Simulation summary

Crystal; Space group; System; Theory; Result
Li2Al2Te3Se; C2; carriers: holes; PBEsol, with the gap widened to HSE06's; "electronic part of the relative permittivity after widening the bandgap to that of HSE06 5.3; total (electronic + ionic) dielectric constant with the gap shifted to that of HSE06 7.5"
CrRuF7; P21, monoclinic; -; r²SCAN+U; "crystallographic density Dx 4.13 g/cm3; energy relative to competing phases 55 meV per atom"